r²SCAN predicts that Ca4Ga2Al (R-3m) has an E_above_hull of 88 meV per atom, an atomisation energy per atom of 2.84 eV/atom, a DOS at EF of 0.37 per eV per atom, an unrenormalised electronic heat capacity coefficient of 6.09 mJ/(mol K²) and a mass density of 2.79 g cm⁻³. r²SCAN gives Hf3Ni5 (Cmcm) an E_above_hull of 40 meV per atom, an atomisation energy per atom of 5.75 eV/atom, a DOS at EF of 0.63 per eV per atom, an unrenormalised electronic heat capacity coefficient of 11.84 mJ/(mol K²), a mass density of 11.98 g cm⁻³ and a formation enthalpy with spin-orbit coupling of -0.467 eV/atom.